Computed values

vdW-DF-cx run on BaHCl (P4/nmm) finished: unit cell volume = 134.5 Å³, number of atoms in the cell = 6
DFT-r2SCAN run on Cd2PbSe2Te (Immm, orthorhombic) finished: unit cell volume (Z = 2) = 325.2 Å³
DFT-PBE run on tin (P6122, hexagonal) finished: unit cell volume (6 atoms) = 237.6 Å³, volume per atom = 39.60 Å³
rigid-ion Morse (force field) run on Zr3Sr2BaO9 (P-3m1, trigonal) finished: unit cell volume = 217.7 Å³, number of atoms in the cell = 15
HSEsol run on BrCl (Cmcm) finished: unit cell volume (Z = 4) = 252.8 Å³, volume per atom = 31.60 Å³
DFT-HSE06 run on CsFr3BrCl3 (Amm2, orthorhombic) finished: unit cell volume = 753.8 Å³, number of formula units Z = 2
DFT-r2SCAN run on Ni9Ge4B2 (I-42m, tetragonal) finished: unit cell volume = 326.1 Å³, number of atoms in the cell = 30, volume per atom = 10.87 Å³
DFT-r2SCAN run on Hf2SiAs3 (P-4m2, tetragonal) finished: unit cell volume = 108.5 Å³, number of formula units Z = 1
r²SCAN+D3(BJ) run on Hf2Lu2O5Se2 (I4/mmm, tetragonal) finished: unit cell volume = 365.7 Å³, number of atoms in the cell = 22
SCAN+rVV10 run on AlTaZrC (P-3m1, trigonal) finished: unit cell volume = 124.3 Å³, number of atoms in the cell = 8
MACE-MPA-0 (machine-learned potential) run on Fe3Pt4Ni (I4/mmm) finished: unit cell volume = 223.3 Å³, number of atoms in the cell = 16, volume per atom = 13.96 Å³
DFT-r2SCAN run on LaLu5Al2O12 (Cm) finished: unit cell volume = 515.4 Å³, number of atoms in the cell = 40, volume per atom = 12.89 Å³
DFT-r2SCAN run on RuCaBa2Sb3 (P-1, triclinic) finished: unit cell volume = 1866 Å³, number of atoms in the cell = 56, volume per atom = 33.33 Å³
MACE-MPA-0 (machine-learned potential) run on Al4Sb3N (P-43m, cubic) finished: unit cell volume (8 atoms) = 187.3 Å³, volume per atom = 23.41 Å³
r²SCAN+rVV10 run on BeHg3S4 (I-42m, tetragonal) finished: unit cell volume (16 atoms) = 353.3 Å³
SevenNet-0 (machine-learned potential) run on AgZr2 (I4/mmm, tetragonal) finished: unit cell volume = 129.9 Å³, number of formula units Z = 2, volume per atom = 21.65 Å³